{"compound": "Tl6SI4", "space_group": "P4/mnc, tetragonal", "method": "r2SCAN+rVV10 and r2SCAN", "conduction-band Fröhlich electron–phonon coupling constant": 1.60, "electron polaron binding energy [meV]": 24, "e⁻ polaron eff. mass [m0]": 0.37, "hole–LO-phonon Fröhlich coupling α_h": 1.83, "polaron binding energy for holes [meV]": 28, "hole polaron effective mass [m0]": 0.53}